We ran DFT (PBEsol) on orthorhombic Mg<sub>2</sub>ZnO<sub>3</sub> [No. 71] and found that its conventional cell volume is 113.7 Å³ and its number of formula units Z is 2.